Simulation summary

1. Ba2SrMnS4O2 in I4/mmm: SevenNet-l3i5 (machine-learned potential) cell volume V (20 atoms) 454.3 Å³
2. AlPOTeSe2 in #1: r²SCAN cell volume V 156.7 Å³, number of formula units Z 1
3. NbTa2N3 in #189: PBEsol cell volume V 67.29 Å³, number of formula units Z 1, volume per atom 11.21 Å³
4. V4Mg4Li3KSi16O48 in #2: r²SCAN cell volume V 942.4 Å³, number of formula units Z 1
5. antiperovskite PtMn3N: r2SCAN+rVV10 (remark: not the ground state) cell volume V 62.14 Å³, number of atoms in the cell 5
6. Na2HgO2 in I4/mmm: PET-OMAD-S+D3(BJ) (machine-learned potential) cell volume V 146.5 Å³, number of atoms in the cell 10
7. Li2BeSiO4 in C2221: r²SCAN cell volume V (32 atoms) 287.7 Å³, volume per atom 8.990 Å³
8. Al3GaSb2As2 in #38: PET-OMat-S (machine-learned potential) cell volume V 428.7 Å³, number of formula units Z 2
9. Zr2ScMg in #25: PBEsol cell volume V 89.69 Å³, number of formula units Z 1
10. Al2NiRu in #4: PBE cell volume V (Z = 2) 107.1 Å³
11. wurtzite GaSb in P63mc: LDA cell volume V 112.1 Å³, number of atoms in the cell 4
12. Au in Fm-3m: MACE-MPA-0 (machine-learned potential) cell volume V 72.33 Å³, number of atoms in the cell 4, volume per atom 18.08 Å³
13. γ-AlTi: r²SCAN cell volume V 32.18 Å³, number of atoms in the cell 2
14. NbBSe in #166: HSE06+D3(BJ) cell volume V (hexagonal axes, Z = 6) 253.0 Å³
15. perovskite-type Sc3BIn: LDA cell volume V (5 atoms) 95.97 Å³, volume per atom 19.19 Å³
16. Cd2HgSe3 in Imm2: r²SCAN cell volume V 350.5 Å³, number of atoms in the cell 12, volume per atom 29.21 Å³
17. LiCs2SbBr6 in #225: PBEsol cell volume V 1320 Å³, number of formula units Z 4, volume per atom 33.00 Å³
18. Zr5V in C2/m: PBEsol cell volume V (12 atoms) 246.2 Å³
19. Al5InAs6 in #5: r2SCAN+D4 cell volume V 563.2 Å³, number of atoms in the cell 24, volume per atom 23.47 Å³
20. CdBeSi2P4 in #82: PBEsol cell volume V 298.5 Å³, number of formula units Z 2, volume per atom 18.65 Å³
21. Ir3Pt2CoFe2 in #25: PBEsol cell volume V (8 atoms) 106.3 Å³
22. MnW2Ti in #216: r²SCAN cell volume V (Z = 4) 239.2 Å³
23. Zn2FeTi2 in #139: r²SCAN cell volume V (Z = 2) 145.1 Å³, volume per atom 14.51 Å³
24. VMoB4 in #191: PET-MAD-S 1.6 (machine-learned potential) cell volume V 49.22 Å³, number of atoms in the cell 6
25. GaPdRhNi in #216: r²SCAN cell volume V 211.5 Å³, number of atoms in the cell 16
26. Cs3Rb3Au2N12 in #10: r2SCAN+rVV10 cell volume V 459.4 Å³, number of atoms in the cell 20
27. Mn5Si3-type Nb5Si3: r²SCAN cell volume V 259.7 Å³, number of atoms in the cell 16
28. CoLaCaO4 in #123: r²SCAN cell volume V (14 atoms) 169.4 Å³, volume per atom 12.10 Å³
29. YbCa in #59: PET-OMat-S (machine-learned potential) (remark: doubtful: it relaxed to a cell whose proportions differ from the given one's by over 8%) cell volume V 280.0 Å³, number of formula units Z 4
30. RhFeCaGe2 in #119: r²SCAN cell volume V (Z = 2) 174.9 Å³, volume per atom 17.49 Å³
31. ZrGe2 in #129: PET-OMAD-S (machine-learned potential) cell volume V 111.1 Å³, number of formula units Z 2
32. Cd3BePb2Se6 in #156: PBEsol cell volume V 348.9 Å³, number of formula units Z 1